AgPtMgY (space group F-43m) by r2SCAN -> ⟨V_Bader⟩(Y) 14.4 Å3, ⟨V_Bader⟩(Mg) 6.5 Å3, ⟨V_Bader⟩(Pt) 32.6 Å3, ⟨V_Bader⟩(Ag) 25.4 Å3
Ag3LiNa2Cl6 (space group C2/m) by r2SCAN -> ⟨V_Bader⟩(Na) 8.9 Å3, ⟨V_Bader⟩(Li) 4.0 Å3, ⟨V_Bader⟩(Ag) 19.5 Å3, ⟨V_Bader⟩(Cl) 28.5 Å3